When Mo6 Ta2 W1 (space group C2/m, no. 12) is calculated with r2SCAN, the ΔH$_f$ is -0.1 eV atom⁻¹.